Simulation summary

Compound; Space group; Functional; Remark; Density of states within about 0.2 eV of the Fermi level [states/eV per atom]; Largest spin moment on one atom [μB]; Largest orbital moment on one atom, in size [μB]
CoCuSe₂; P4̄m2; r²SCAN+SOC; not the ground state; 0.883; 2.209; 0.157